formula & space group & method & result \\
\hline
HfW$_{3}$O$_{8}$ & P2/m & PBEsol & unit cell volume 137.2 Å³; number of atoms in the cell 12 \\
ScRhAu$_{2}$ & P4/mmm & r2SCAN & unit cell volume 66.16 Å³; number of atoms in the cell 4 \\
hexagonal La2O3 & P-3m1 & r2SCAN & unit cell volume (Z = 1) 82.16 Å³ \\
Hf$_{5}$Ta & P$\bar{6}$2m & r2SCAN & unit cell volume 129.6 Å³; number of atoms in the cell 6; volume per atom 21.61 Å³ \\
Pt$_{3}$Cu & Pmmm & MEAM (force field) & unit cell volume (Z = 1) 57.63 Å³ \\
WMoS2Te2 & Cm & LDA & unit cell volume 252.1 Å³; number of atoms in the cell 12; volume per atom 21.01 Å³ \\
BaSr2Ca3 & P4/mmm & r2SCAN+D3(BJ) & unit cell volume 299.3 Å³; number of atoms in the cell 6 \\
KInGe$_{4}$Se$_{10}$ & I$\bar{4}$ & r2SCAN+rVV10 & unit cell volume (Z = 2) 1146 Å³ \\